{"compound": "orthorhombic zinc germanium nitride", "method": "B3LYP", "computed band-gap energy [eV]": 3.44, "experiment": "band gap = 3.3 eV (orthorhombic, direct)"}
{"compound": "Sc3In3BN7", "space_group": "R3m, No. 160", "method": "HSE06 hybrid DFT", "remark": "doubtful: the step to a band edge, which was taken from another method's bands, may not hold here", "computed band-gap energy [eV]": 1.46}
{"compound": "MgPdGa", "system": "(10-10) slab, approximately 8 Å thick, indexed in the ordered unit cell, with Y on the outermost Ga sites", "method": "r2SCAN meta-GGA", "computed band-gap energy [eV]": 0.00}
{"compound": "La3RhTe2", "space_group": "I4/mmm, No. 139", "method": "HSE06 hybrid DFT", "computed band-gap energy [eV]": 0.00}
{"compound": "CoCm2(SO4)2(TeO3)2", "space_group": "P-1", "method": "HSE06 hybrid DFT", "computed band-gap energy [eV]": 4.67}
{"compound": "VPd2Ag", "space_group": "P4/mmm, No. 123", "method": "r2SCAN meta-GGA", "computed band-gap energy [eV]": 0.00}
{"compound": "NiMgGe", "space_group": "P4/nmm, No. 129", "system": "in the NiAlGe lattice", "method": "r2SCAN meta-GGA", "computed band-gap energy [eV]": 0.00}
{"compound": "strontium tantalum oxynitride", "space_group": "Pc, No. 7", "method": "r2SCAN meta-GGA", "computed band-gap energy [eV]": 1.96, "experiment": "SrTaO2N (perovskite, I4/mcm): optical gap = 2.1 eV (powder, from absorption onset wavelength, diffuse reflectance)"}
{"compound": "KNaHfF6", "space_group": "P-31c", "method": "r2SCAN meta-GGA", "computed band-gap energy [eV]": 8.08}
{"compound": "Na2CePaTe4", "space_group": "P2/m, No. 10", "method": "r²SCAN+rVV10", "computed band-gap energy [eV]": 0.00}
{"compound": "Ra2Ca2Bi2O", "space_group": "I4/mmm", "method": "HSE06 hybrid DFT", "computed band-gap energy [eV]": 0.93}
{"compound": "Ca8Al3", "space_group": "P-1", "method": "r2SCAN meta-GGA", "computed band-gap energy [eV]": 0.00}
{"compound": "Y2PtZn16", "space_group": "R3m", "method": "r2SCAN meta-GGA", "computed band-gap energy [eV]": 0.00}
{"compound": "CdVPd2", "space_group": "P4/mmm", "method": "HSE06 hybrid DFT", "computed band-gap energy [eV]": 0.00}
{"compound": "ZrMnO4", "space_group": "P21/c, No. 14", "method": "optB88-vdW", "computed band-gap energy [eV]": 0.76}
{"compound": "B19 TiPd", "system": "shear strain of +2.25% between the [001] and [100] directions", "method": "HSE06 hybrid DFT", "computed band-gap energy [eV]": 0.00}
{"compound": "La2CoAuC", "space_group": "P4/mmm, No. 123", "method": "HSE06 hybrid DFT", "computed band-gap energy [eV]": 0.00}
{"compound": "NaAlTe2", "space_group": "I-42d", "method": "r²SCAN+rVV10", "computed band-gap energy [eV]": 2.83}
{"compound": "molybdenum mononitride", "space_group": "Pnma, No. 62", "method": "HSE06 hybrid DFT", "computed band-gap energy [eV]": 0.00, "experiment": "MoN (hexagonal, ordered, P63mc): band gap = 0 eV (a metal, no gap)"}
{"compound": "ZnBeTe2", "space_group": "I-42d, No. 122", "method": "HSE06+D3", "computed band-gap energy [eV]": 2.68}
{"compound": "Ba4Bi4Se11", "space_group": "Pnnm, No. 58", "method": "HSE06 hybrid DFT", "computed band-gap energy [eV]": 1.26}
{"compound": "AsTe", "space_group": "Fm-3m, No. 225", "method": "HSE06 hybrid DFT", "computed band-gap energy [eV]": 0.00}
{"compound": "Zn3AsBr3", "space_group": "Pm", "method": "r2SCAN meta-GGA", "computed band-gap energy [eV]": 1.64}
{"compound": "HgN2I2", "space_group": "C2/m", "method": "r²SCAN+rVV10", "computed band-gap energy [eV]": 1.51}